Simulation summary

compound & space group & theory & resistivity times mean free path along worst axis [×10⁻¹⁶ Ω m²] \\
\hline
Mo$_{3}$ReBe$_{8}$ & P3m1, #156 & r2SCAN & 19.8 \\